Computed values

When YK2O6I (Fm-3m) is calculated with HSE06 (remark: without LO-TO splitting), the top zone-centre optical mode is 816 1/cm.